DFT results

According to r2SCAN+rVV10, Sn(100) on Li2O(110) (antifluorite structure) has an interface spacing of 2.66 Å.

According to GGA-PBEsol, CdKClBr2 in P21/m, #11 (remark: doubtful) has a harmonic average of the effective mass of holes over crystal directions of 3.284 m0.

At the r²SCAN level, Au(i) migration in diamond-cubic carbon (q=-1) shows a migration energy for three-dimensional diffusion of 7.44 eV.

According to r2SCAN+rVV10, a (101)-oriented surface of strontium zirconate in Cmcm, #63 has a γ_surf of 1.51 J/m².

At the r2SCAN+rVV10 level, LaYS3 in Pnma (at 300 K) shows an intragrain lattice thermal conductivity along a for a grain size of 100 nm of 1.2 W m-1 K-1, an intragranular κ_lat along the b axis (grain size 100 nm) of 1.1 W m-1 K-1 and a c-axis κph within one 100 nm crystallite of 0.97 W m-1 K-1.

At the r2SCAN shifted to the HSE06 gap level, beta-zinc oxalate shows a refractive index extrapolated to infinite wavelength of 1.72, a clamped-ion dielectric permittivity ε(∞) of 2.96, a n(589 nm) of 1.74, a Δn (long-wavelength limit) of 0.275, a Δn at 589 nm of 0.289 and an Abbe's number of 49.

According to r²SCAN, Sc3Pd2Ge4 in C2/m has a formation energy from the elements of -0.81 eV atom⁻¹.

At the r²SCAN level, Li6NICl2 in C2/m, #12 shows a m*h,a of 1.3 m0, a b-axis hole effective mass of 5.3 m0 and an out-of-plane hole effective mass (⊥ ab) of 41 m0.